According to r2SCAN meta-GGA, ScTiN2 in R-3m, no. 166 has a vibrational contribution to the entropy at 50 K of 0.8 J/(mol K), a vibrational contribution to the entropy at 100 K of 7.6 J/(mol K), a vibrational contribution to the entropy at 200 K of 32.4 J/(mol K), a vibrational contribution to the entropy at 298 K of 58.0 J/(mol K), a vibrational contribution to the entropy at 600 K of 116.8 J/(mol K) and a vibrational contribution to the entropy at 1000 K of 165.2 J/(mol K).

According to r2SCAN meta-GGA, Ti2CSb in R-3m has an E above hull of 55 meV atom⁻¹, a cohesive energy of 5.61 eV atom⁻¹, a DOS(EF) of 0.76 per eV per atom, an unenhanced Sommerfeld coefficient γ of 7.20 mJ/(mol K²), a crystallographic density Dx of 6.27 g/cm3 and a spin-orbit-corrected formation energy per atom of -0.725 eV atom⁻¹.

According to r2SCAN+rVV10, BaAu2SbSe4 in I222, no. 23 has an E above hull of 120 meV atom⁻¹, a cohesive energy of 3.57 eV atom⁻¹, a DOS(EF) of 0.32 per eV per atom, an unenhanced Sommerfeld coefficient γ of 6.08 mJ/(mol K²), a crystallographic density Dx of 6.92 g/cm3 and a spin-orbit-corrected formation energy per atom of -0.622 eV atom⁻¹.

According to r2SCAN+rVV10, Ba3MgO in Pm-3m, no. 221 has an E above hull of 51 meV atom⁻¹, a cohesive energy of 3.43 eV atom⁻¹, a DOS(EF) of 0.45 per eV per atom, an unenhanced Sommerfeld coefficient γ of 5.30 mJ/(mol K²) and a crystallographic density Dx of 4.35 g/cm3.